Calculated properties

With r2SCAN+rVV10, we obtain for Al1 Mg1 O4 Sc1 (R3m) a total spin moment of 0.00 μB per formula unit. With r2SCAN meta-GGA, we obtain for Hf7Zn6 (I4/mmm) a total spin moment per formula unit of 0.00 μB. Calculations on Co1 Fe2 Pt1 (Immm) with GGA-PBE (remark: another spin order may be lower) yield a total magnetic moment per formula unit of 7.80 Bohr magnetons. With r2SCAN meta-GGA, we obtain for Ag13 Cu27 (P1) a net moment per formula unit of 0.00 μB.